First-principles data

crystal & symmetry & case & functional & remark & result \\
\hline
NaLaP4O12 & P2_1/c & - & DFT (r2SCAN) & - & V_zz at the Na nucleus 0.61 ×10²¹ V/m²; asymmetry parameter η of the Na EFG tensor 0.54; Na quadrupolar coupling constant C_Q (absolute value) 1.54 MHz; highest nuclear quadrupole resonance frequency of sodium 0.806 MHz; V_zz at the La nucleus 9.78 ×10²¹ V/m²; asymmetry parameter η of the La EFG tensor 0.84 \\
CaCu6Ge2 (102) & P4/mmm & - & DFT (r2SCAN) & - & WF 4.19 eV \\
Sc2ZrNiCu2AlGa2 & Amm2 & - & PET-OMat-S (machine-learned potential) & - & formation energy -0.53 eV per atom \\
CaCuIn & Pnma & - & DFT (r2SCAN) & - & number of 3d electrons per copper atom in filled states 9.8; centroid of the occupied Cu 3d PDOS (E_F = 0) -3.04 eV; number of 5s electrons per indium atom in filled states 1.5; centroid of the occupied In 5s PDOS (E_F = 0) -5.57 eV; number of 5p electrons per indium atom in filled states 2.9; centroid of the occupied In 5p PDOS (E_F = 0) -2.15 eV \\
K3BiSc2Se6 & C2/m & - & r²SCAN+rVV10 shifted to the HSE06 gap & - & direct optical absorption onset E_onset at 1 μm⁻¹ 3.22 eV; computed onset energy in excess of the band gap E_g 0.34 eV; direct optical absorption onset E_onset at 10 μm⁻¹ 3.26 eV; direct contribution to the absorption coefficient at 589 nm 0.00 per μm; maximum theoretical PV efficiency for a 0.5-micrometer-thick absorber (direct absorption only) 2.4 % \\
Hf3NiIr2GaAl2 & Amm2 & - & DFT (r2SCAN) & - & mean Bader effective charge Q_B of Hf 1.68 e; mean Bader effective charge Q_B of Ni -2.29 e; mean Bader effective charge Q_B of Ir -2.70 e; mean Bader effective charge Q_B of Ga -0.19 e; mean Bader effective charge Q_B of Al 1.42 e \\
Zr2Cr4Co3C3 & C2/c & - & DFT (r2SCAN) & - & Fermi-level DOS projected onto Zr 4d orbitals (per eV per Zr atom) 0.44; Fermi-level DOS projected onto Cr 3d orbitals (per eV per Cr atom) 0.76; Fermi-level DOS projected onto Co 3d orbitals (per eV per Co atom) 0.82; Fermi-level DOS projected onto C 2p orbitals (per eV per C atom) 0.096 \\
BiAl2SbO8 & Cmmm & - & DFT (r2SCAN) & - & electron effective mass 0.26 m₀ \\
Zr2AuGa2 & C2/m & - & DFT (r2SCAN) & - & Fermi-level DOS projected onto Zr 4d orbitals (per eV per Zr atom) 0.62; Fermi-level DOS projected onto Au 5d orbitals (per eV per Au atom) 0.089; Fermi-level DOS projected onto Ga 4s orbitals (per eV per Ga atom) 0.009; Fermi-level DOS projected onto Ga 4p orbitals (per eV per Ga atom) 0.16 \\
Rb3MgCd2F9 & P-3m1 & - & DFT (r2SCAN) & - & cell volume per atom 15.7 Å³/atom \\
Pd2AuZn & Fm-3m & - & DFT (r2SCAN) & - & Fermi-level DOS projected onto Pd 4d orbitals (per eV per Pd atom) 0.18; Fermi-level DOS projected onto Au 5d orbitals (per eV per Au atom) 0.073; Fermi-level DOS projected onto Zn 3d orbitals (per eV per Zn atom) 0.005 \\
Rb2Pt2Cd & R-3m & - & r²SCAN+rVV10 & - & formation energy -0.16 eV per atom \\
CsRbCdSiSe4 & C2/c & - & hybrid DFT (HSE06) & - & computed E_g (direct) 2.59 eV \\
ordered W0.5Mo0.5O2 & P-1 & temperature: 300, mass of: W, mass: 96.0 & Boltzmann equation in the hybrid HSE06, with W's mass set to 96 & without scattering by spins & HSE06 Boltzmann-transport mean phonon thermal conductivity at 300 K with mass substitution on one element 35.37 W/m·K; κ_L along the highest-κ_L direction with one element's mass modified (BTE, HSE06, 300 K) 40.88 W/m·K; HSE06 Boltzmann-transport lattice thermal conductivity κ_l along the poorest-conducting direction at 300 K after mass substitution on one element 31.40 W/m·K; lattice thermal conductivity anisotropy ratio κ_max/κ_min at 300 K (BTE, HSE06, one element's mass changed) 1.30; average isotopically pure lattice thermal conductivity at 300 K (BTE, HSE06, atomic mass of one element changed) 36.54 W/m·K; HSE06 phonon BTE thermal conductivity in the a direction at 300 K with a modified mass for one atomic species 33.74 W/m·K \\
C9H4N3OSTl & P2_1/c & - & r²SCAN+rVV10 & - & number of 6s electrons per thallium atom in filled states 1.9; centroid of the occupied Tl 6s PDOS (E_VBM = 0) -3.12 eV; number of 6p electrons per thallium atom in filled states 0.5; centroid of the occupied Tl 6p PDOS (E_VBM = 0) -3.57 eV; number of 2p electrons per carbon atom in filled states 2.6; centroid of the occupied C 2p PDOS (E_VBM = 0) -5.24 eV \\
AgGa4Al3 & C2/m & - & DFT (r2SCAN) & - & Im ε_inter at ħω = 3 eV 8.8; Im ε_inter at ħω = 5 eV 1.8 \\
amorphous Al2O3 with a crystalline W metal gate & - & - & DFT (r2SCAN) & a learned potential made the glass; this method failed its lab check & effective work function of the metal on the dielectric 4.354 eV \\
TiCuGeAs (102) & P4/nmm & - & DFT (r2SCAN) & - & WF 4.35 eV \\
NaEuP3O9 & P-1 & - & DFT (r2SCAN) & - & energy above the hull (EAH) 15 meV atom⁻¹; E_coh 5.38 eV per atom; ρ 3.72 g/cm3 \\
NO2 & P-1 & at 3 GPa & DFT (LDA) & - & electron effective mass 1.97 m₀ \\
TlSn2Br5 (101) & I4/mcm & outermost layer a half layer of Br, subsurface Br and Sn, from the bulk band edges & r²SCAN+rVV10 & - & E_vac − E_CBM 3.95 eV \\
K3AlP2 & P-1 & interstitial P & hybrid DFT (HSE06) & further charges may be stable & transition level ε(0/-) measured from the VBM 0.53 eV; transition level ε(0/-) measured down from the CBM 0.88 eV \\
Cu2FeSn3S8 & R-3m & at T = 300 K & DFT (r2SCAN) & - & lattice thermal conductivity κ_L 3.5 W/m·K; lattice thermal conductivity κ_pure of isotopically pure material 3.6 W/m·K; κ_L at 100 nm grain size 2.1 W/m·K; lattice heat diffusivity 1.9 mm²/s; C_V/V 1.90 MJ/(m³ K); anharmonic phonon linewidth as a percentage of phonon frequency (weighted by heat capacity) 3.3 \\
MnPd8Al2 & C2/m & - & DFT (r2SCAN) & - & Bader volume averaged over Mn sites 11.2 Å3; Bader volume averaged over Pd sites 17.3 Å3; Bader volume averaged over Al sites 6.0 Å3 \\
CaSiN2 & I-42d & - & DFT (r2SCAN) & - & position of the strongest Raman peak 534 cm^-1; area fraction of the most intense Raman line in per cent 26; Raman efficiency (strongest line) 23 ×10⁻⁹ per cm per sr; Raman scattering efficiency dS/dΩ summed over all modes 88 ×10⁻⁹ per cm per sr; average electronic contribution to the dielectric constant 4.64 \\
Sr2NbO4 & I4/mmm & - & PBEsol+DMFT & - & maximum dynamically screened moment of a d shell in the paramagnetic state 0.368 Bohr magnetons; max. instantaneous d moment 1.493 Bohr magnetons \\
ordered Cd0.125Zn0.875S0.875Se0.125 & P3m1 & antimony at the selenium position, 1-in-4 replacement & DFT (r2SCAN) & doubtful: the moment doesn't fit the electron count, so bands are partly filled on this k-mesh & net spin magnetic moment per cell 0.778 Bohr magnetons; largest atomic spin magnetic moment 0.215 Bohr magnetons \\
CuSiO3 & Pmma & +1% biaxial strain in the (001) plane, other dimensions held & RS-DDH & not the ground state & largest atomic spin magnetic moment 0.780 Bohr magnetons \\
Rb2Mg(TeO3)2 & R-3m & - & DFT (r2SCAN) & - & number of 4p electrons per rubidium atom in filled states 6.0; centroid of the occupied Rb 4p PDOS (E_VBM = 0) -9.20 eV; number of 5s electrons per tellurium atom in filled states 1.2; centroid of the occupied Te 5s PDOS (E_VBM = 0) -7.59 eV; number of 5p electrons per tellurium atom in filled states 2.0; centroid of the occupied Te 5p PDOS (E_VBM = 0) -3.64 eV \\
Ba2GaGeN & P2_1/m & - & r²SCAN+rVV10 & - & elastic modulus c44 28.8 GPa; elastic modulus c55 25.4 GPa; elastic modulus c66 18.8 GPa; elastic modulus c15 1.5 GPa; elastic modulus c25 0.7 GPa; elastic modulus c35 9.3 GPa \\
Dion–Jacobson RbLaNb2O7 & Imma & - & DFT (r2SCAN) & - & number of 4p electrons per rubidium atom in filled states 6.0; centroid of the occupied Rb 4p PDOS (E_VBM = 0) -8.92 eV; number of 5d electrons per lanthanum atom in filled states 1.1; centroid of the occupied La 5d PDOS (E_VBM = 0) -2.47 eV; number of 4f electrons per lanthanum atom in filled states 0.2; centroid of the occupied La 4f PDOS (E_VBM = 0) -1.42 eV \\
BaCaSi & Pnma & electrons as charge carriers & r²SCAN + spin-orbit coupling & The undoped crystal's own electrons and holes change the coefficient by 10 μV/K or more up to 10¹⁸ per cm³ at 600 K and up to 10¹⁹ at 900 K, and the second set's often at heavier doping and lower temperature too. Those values hang on the gap, and on giving electrons and holes the same relaxation time. r2SCAN usually makes a gap too narrow. HSE06 gives these bands a gap of 0.68 eV & S (600 K, doping 1e+18 cm⁻³) -339 uV/K; S (600 K, doping 1e+19 cm⁻³) -272 uV/K; S (600 K, doping 1e+20 cm⁻³) -124 uV/K; S (600 K, doping 1e+21 cm⁻³) -61 uV/K \\